DFT results

r2SCAN+rVV10 gives Sc3I7Br [P3m1, no. 156] a DOS(EF) of 0.38 per eV per atom.